DFT results

tetragonal BiRh<sub>4</sub>Mn<sub>3</sub> (I4/mmm, no. 139) was studied in r2SCAN+rVV10, where its unit cell volume (16 atoms) equals 239.8 Å³ and its volume per atom equals 14.99 Å³. rhombohedral LuTlS<sub>2</sub> (R-3m, no. 166) was studied in PET-OMAD-S (machine-learned potential), where its cell volume V (hexagonal axes, 12 atoms) equals 285.7 Å³. trigonal HfFr<sub>2</sub>Cl<sub>6</sub> (P-3m1, no. 164) was studied in r2SCAN, where its unit-cell volume equals 290.2 Å³, its number of atoms in the cell equals 9 and its volume per atom equals 32.24 Å³. rhombohedral Sr<sub>2</sub>NaKCl<sub>6</sub> (R3, no. 146) was studied in PBEsol, where its cell volume V (hexagonal axes) equals 913.9 Å³, its number of formula units Z equals 3 and its volume per atom equals 30.46 Å³.